{"formula": "Ga4SbAs3", "sg": "P6_3mc", "xc": "r2SCAN", "volume of the conventional unit cell [Å³]": 387.6, "number of formula units Z": 2}